First-principles data

Formula  Symmetry  Method  Magnetic moment per formula unit [μB]
PdCuZn₂  Fm3̄m  r2SCAN meta-GGA  0.00